DFT results

crystal  symmetry  functional  result
Zr5Sb3Se  P63/mcm  r2SCAN meta-GGA  Fermi-surface variation of the superconducting energy gap Δ calculated with r2SCAN 56 %; intrinsic coherence length ξ0 from r²SCAN 68 nm; defect-free London length λL with the r2SCAN functional 84 nm; λ⟨ω²⟩ (r2SCAN) 167 meV²; Allen–Dynes logarithmic average frequency 12.7 meV
AgTh2  I4/mcm  r2SCAN meta-GGA  Fermi-surface variation of the superconducting energy gap Δ calculated with r2SCAN 23 %; intrinsic coherence length ξ0 from r²SCAN 68 nm; defect-free London length λL with the r2SCAN functional 66 nm; electron–phonon coupling constant times mean square phonon energy 62 meV²; logarithmic moment ω_log of the Eliashberg spectral function at the r2SCAN level 7.6 meV